First-principles data

Task: estimate the PBEsol result for Li2Sn2C3 in R3m.
Answer: unit cell volume (hexagonal axes) 291.2 Å³ and number of atoms in the cell 21

Task: estimate the MACE-MPA-0 (machine-learned potential) result for MnN in I4/mmm.
Answer: unit cell volume (4 atoms) 36.37 Å³

Task: estimate the r2SCAN result for ReBa2H7 in Fmm2.
Answer: unit-cell volume (Z = 4) 577.6 Å³

Task: estimate the r2SCAN result for Mo19Si5B16 in Pmm2.
Answer: volume of the unit cell 436.4 Å³, number of atoms in the cell 40 and volume per atom 10.91 Å³

Q: What does PET-OMat-S (machine-learned potential) give for Al5In3As8 in Cm?
A: The unit cell volume is 819.6 Å³, the number of atoms in the cell is 32 and the volume per atom is 25.61 Å³.

Task: estimate the MACE-MPA-0 (machine-learned potential) result for ScO in R-3m.
Answer: volume of the conventional unit cell (hexagonal axes) 176.8 Å³ and number of atoms in the cell 12

Task: estimate the r2SCAN result for NbKO2 in P63/mmc.
Answer: volume of the unit cell 101.0 Å³ and number of atoms in the cell 8

Task: estimate the MACE-MPA-0 (machine-learned potential) result for LaNi2Al5 in Immm.
Answer: unit cell volume (16 atoms) 275.3 Å³

Task: estimate the r2SCAN result for Zn2TiO4 in P4322.
Answer: unit cell volume (Z = 4) 303.3 Å³

Task: estimate the r²SCAN+rVV10 result for Zn4TeS3 in P-43m.
Answer: volume of the unit cell (8 atoms) 171.3 Å³

Task: estimate the LDA result for HfCa4Ba2O8 in I4/mmm.
Answer: conventional cell volume (Z = 2) 487.8 Å³

Q: What does PBE give for B2 AlNi in Pm-3m?
A: The volume of the conventional unit cell (Z = 1) is 24.23 Å³ and the volume per atom is 12.12 Å³.

Task: estimate the MACE-MPA-0 (machine-learned potential) result for ZrSiN2O in Cm.
Answer: volume of the conventional unit cell (Z = 4) 295.8 Å³

Task: estimate the PBE result for Pt6Si2Ge in P-6.
Answer: unit cell volume (Z = 1) 136.4 Å³

Q: What does r2SCAN give for OsKF6 in R-3m?
A: The volume of the conventional unit cell (hexagonal axes) is 359.2 Å³ and the number of atoms in the cell is 24.

Q: What does PET-MAD-S 1.6 (machine-learned potential) give for B2 TiAl in Pm-3m?
A: The volume of the conventional unit cell is 31.76 Å³, the number of formula units Z is 1 and the volume per atom is 15.88 Å³.